DFT results

1. IrCrZnO6 (P4_2nm, no. 102): r2SCAN d_NN(Cr–O) 1.87 Å, d_NN(Ir–O) 1.90 Å, d_NN(Zn–O) 2.01 Å
2. L12 Fe3Ge: r2SCAN shortest Fe–Fe bond length 2.59 Å, d_NN(Fe–Ge) 2.59 Å
3. SrPdIO6 (C2): r2SCAN d_NN(I–O) 1.85 Å, d_NN(Pd–O) 2.01 Å, d_NN(Sr–O) 2.52 Å
4. VTaTh2N6 (P2_1/c, no. 14): r2SCAN d_NN(V–N) 1.97 Å, d_NN(Ta–N) 2.06 Å, d_NN(Th–N) 2.40 Å
5. GaRhCoHf (F-43m, no. 216): r2SCAN d_NN(Co–Ga) 2.67 Å, d_NN(Hf–Co) 2.67 Å, d_NN(Rh–Ga) 2.67 Å
6. BaAgTlF6 (P312, no. 149): r2SCAN d_NN(Tl–F) 2.17 Å, d_NN(Ag–F) 2.45 Å, d_NN(Ba–F) 2.61 Å
7. Ca4NH5 (Immm, no. 71): r2SCAN d_NN(Ca–H) 2.28 Å, d_NN(Ca–N) 2.39 Å
8. Nb2S9 (P-1, no. 2): r2SCAN+rVV10 shortest S–S bond length 2.04 Å, d_NN(Nb–S) 2.47 Å
9. RbCs2P2 (C2/c, no. 15): r2SCAN+rVV10 shortest P–P bond length 2.15 Å, d_NN(Rb–P) 3.49 Å, d_NN(Cs–P) 3.57 Å
10. CrFe2Rh3 (Cmmm): r2SCAN d_NN(Fe–Rh) 2.54 Å, d_NN(Cr–Rh) 2.64 Å
11. Li3TeSe3Cl (R3m, no. 160): r2SCAN+rVV10 d_NN(Li–Cl) 2.29 Å, d_NN(Te–Se) 2.51 Å
12. CdBaF4 (Cmc2_1, no. 36): r2SCAN d_NN(Cd–F) 2.18 Å, d_NN(Ba–F) 2.58 Å